First-principles data

Calculations on ScCoIr$_2$B (P4/mmm) with r²SCAN yield a net magnetization of 0.3 μB per atom. Calculations on Hg$_4$Sn$_{23}$ (I-43m) with r²SCAN+rVV10 yield a net magnetization of 0.0 μB per atom. Calculations on GaGeBr (Cmcm) with HSEsol yield a net magnetization of 0.0 μB per atom. Calculations on Co$_2$ZnAl (Fm-3m) with GGA-PBEsol yield a net magnetization of 0.0 μB per atom.